Computed values

Rh7V (#225) by DFT (PBEsol) => lowest zone-center optical phonon frequency (negative if imaginary) 101.8 cm-1, λep 0.426, electron mean free path at 300 K 6.343 nm